Zr2Fe3Ni [R-3m] by DFT (r2SCAN) => net magnetic moment μ 0.0 μ_B/atom
LiSrAuBiAs [P4/nmm] by phonons alone in PBEsol, at 300 K => electron λ_mfp(300 K) 10.5 nm
SnS2, sheet by HSEsol => computed lowest direct band-gap energy E_dir 2.624 eV
BaGeTe2 [R-3m] by DFT (r2SCAN) => crystallographic density D_x 5.50 g/cc, decomposition energy ΔE_d (compound minus competing phases) 193 meV/atom, cohesive energy (E_coh) 3.54 eV/atom
KSrCoF6 [C2/m] by r2SCAN+U => formation energy -3.1 eV/atom
ScPtGe [Pnma] by DFT (r2SCAN) => formation energy -1.1 eV/atom
YbIrB4 [Cmmm] by DFT (r2SCAN) => crystallographic density D_x 11.28 g/cc, decomposition energy ΔE_d (compound minus competing phases) 15 meV/atom, cohesive energy (E_coh) 6.26 eV/atom, DOS at the Fermi level 0.35 per eV per atom
CsScW2O8 [P-3m1] by DFT (r2SCAN) => crystallographic density D_x 4.65 g/cc, cohesive energy (E_coh) 6.32 eV/atom